Simulation summary

| formula | symmetry | system | method | remark | result | experiment |
|---|---|---|---|---|---|---|
| wurtzite GaN | #186 | Ti in an interstitial position | r²SCAN with HSE06 band edges | further charges may be stable | trap level E$_t$ − E$_v$ (+1/+2) 3.03 eV; trap depth E$_c$ − E$_t$ (+1/+2) 0.17 eV | - |
| podlesnoite (BaC$_2$Ca$_2$F$_2$O$_6$) | - | H in an interstitial position | hybrid DFT (HSE06) | - | trap level E$_t$ − E$_v$ (-1/+1) 3.89 eV; trap depth E$_c$ − E$_t$ (-1/+1) 2.89 eV | - |
| BaSm2PtO5 | P4/mbm, No. 127 | vacant oxygen site (Va_O), at (0, 0, 0.5) on the 2b Wyckoff position | DD-RSH-CAM | further charges may be stable; 4f levels left out | trap level E$_t$ − E$_v$ (0/+2) 2.55 eV; trap depth E$_c$ − E$_t$ (0/+2) 2.30 eV | - |
| alpha-PbO2-type O$_2$Sn | #60 | substitutional Cl impurity at the O site | r²SCAN with HSE06 band edges | further charges may be stable | trap level E$_t$ − E$_v$ (0/+1) 3.11 eV; trap depth E$_c$ − E$_t$ (0/+1) 0.02 eV | O2Sn (rutile, P42/mnm): defect level below the conduction band 0.12 eV (for Cl, donor) |
| IrAs3 | Im-3 | O on As's site | r²SCAN with HSE06 band edges | - | trap level E$_t$ − E$_v$ (-1/0) 0.00 eV; trap depth E$_c$ − E$_t$ (-1/0) 0.75 eV | - |
| Cu2HgGeSeS3 | Cm | Sm on Hg's site | hybrid DFT (HSE06) | 4f levels left out | trap level E$_t$ − E$_v$ (0/+1) 0.94 eV; trap depth E$_c$ − E$_t$ (0/+1) 0.00 eV | - |
| HfZrO4 | Pc | La on Zr's site, an ordered alloy | hybrid DFT (HSE06) | the host may rearrange around La_Zr(+1) | trap level E$_t$ − E$_v$ (0/+1) 0.53 eV; trap depth E$_c$ − E$_t$ (0/+1) 5.06 eV | - |
| tetragonal HgP$_2$ | #96 | P-site vacancy, site multiplicity 8, Wyckoff letter b, coordinates 0.02, 0.02, 0.63 | r²SCAN with HSE06 band edges | further charges may be stable | trap level E$_t$ − E$_v$ (-1/0) 0.75 eV; trap depth E$_c$ − E$_t$ (-1/0) 1.07 eV | - |
| monoclinic BiMgO$_5$V | #14 | substitutional Pb impurity at the Bi site | r²SCAN with HSE06 band edges | - | trap level E$_t$ − E$_v$ (-1/0) 1.39 eV; trap depth E$_c$ − E$_t$ (-1/0) 3.00 eV | - |
| monoclinic S$_3$SeSr$_4$ | #12 | Se antisite on the S site, 2d position, fractional coordinates 0, 0.5, 0.5 | r²SCAN+rVV10 with HSE06 band edges | - | trap level E$_t$ − E$_v$ (0/+1) 0.01 eV; trap depth E$_c$ − E$_t$ (0/+1) 3.27 eV | - |
| olivine-type Mg$_2$S$_4$Si | - | S antisite on the Si site | hybrid DFT (HSE06) | - | trap level E$_t$ − E$_v$ (0/+2) 1.38 eV; trap depth E$_c$ − E$_t$ (0/+2) 2.65 eV; trap level E$_t$ − E$_v$ (-1/0) 2.41 eV; trap depth E$_c$ − E$_t$ (-1/0) 1.62 eV; trap level E$_t$ − E$_v$ (-2/-1) 2.45 eV; trap depth E$_c$ − E$_t$ (-2/-1) 1.57 eV | - |
| Y3ScO6 | Cmc21 | Mg on Y's site, site 8b at 0.2 0.39 0.05 | r²SCAN with HSE06 band edges | - | trap level E$_t$ − E$_v$ (-1/0) 1.23 eV; trap depth E$_c$ − E$_t$ (-1/0) 4.17 eV | - |